Formula, Symmetry, System, Functional, Remark, Specific surface energy [J/m^2]
vanadium diarsenide, I4/mcm, (211) surface plane, r²SCAN, -, 1.0
Sr3Cu2Ga7, C2/m, "(100) surface, 9.1 Å film", BEEF-vdW, doubtful: it includes the strain energy of another functional's geometry, 0.7
PbNiF₆, R3̄, (011̄5) surface plane, r²SCAN, -, 0.6
CaNiIn4, Cmcm, "(112) surface, ending in In over Ni", r²SCAN, -, 0.8
MgMnTi₂O₆, R3, (101̄4) surface plane, r²SCAN, -, 1.1
Pb₂AlOsO₆, Fm3̄m, (100) surface plane, r²SCAN, -, 1.0
NiV2O6, C2/m, (20-1) surface, r²SCAN+U, -, 0.8
Rb2Cu2TeS, P21/m, (101) surface, r²SCAN, -, 0.2
LaZnSn, P6₃/mmc, (112̄8) surface plane, r²SCAN, -, 1.0
orthorhombic sodium chromate, -, "(010) surface plane, spin-paired calculation", r²SCAN, may be polar, 1.2
Al₂SbP, I4̄2d, (110) surface plane, r²SCAN+rVV10, -, 0.9
LiMgPtAl, F-43m, (111) surface, r²SCAN, -, 1.0
LuPt₂Cu₃, P6/mmm, (112̄1) surface plane, r²SCAN+rVV10, -, 1.9
PdAuIn2, P-3m1, "(10-10) surface, 10.9 Å film", BLYP, doubtful: it includes the strain energy of another functional's geometry, 0.5
Mg5CdS6, P31m, (11-20) surface, r²SCAN, -, 0.6
ZrTiMn₃Si, P6₃mc, (202̄1) surface plane, r²SCAN, -, 2.0